Calculated properties

Within r²SCAN with spin–orbit coupling, n-type conduction in lead platinum fluoride (PbPtF6) in R-3m is found to have a maximum PF/τ at 300 K of 4.5 ×10¹⁰ W/(m K² s), a maximum PF/τ at 600 K of 17 ×10¹⁰ W/(m K² s) and a maximum PF/τ at 900 K of 33 ×10¹⁰ W/(m K² s).

N-type conduction in calcium gallium oxide (Ca3Ga4O9) in Cmm2 was studied in r²SCAN with spin–orbit coupling, where its maximum PF/τ at 300 K equals 2.5 ×10¹⁰ W/(m K² s), its maximum PF/τ at 600 K equals 7.0 ×10¹⁰ W/(m K² s) and its maximum PF/τ at 900 K equals 12 ×10¹⁰ W/(m K² s).

Within HSE06 with spin–orbit coupling, valence-band holes in columbite-type magnesium metavanadate in Pbcn is found to have a maximum PF/τ at 600 K of 17 ×10¹⁰ W/(m K² s) and a maximum PF/τ at 900 K of 21 ×10¹⁰ W/(m K² s).

Within r²SCAN with spin–orbit coupling, n-type conduction in ordered Ba0.5Ca1.5Si5O3N6 in P1 is found to have a maximum PF/τ at 300 K of 4.7 ×10¹⁰ W/(m K² s), a maximum PF/τ at 600 K of 9.7 ×10¹⁰ W/(m K² s) and a maximum PF/τ at 900 K of 14 ×10¹⁰ W/(m K² s).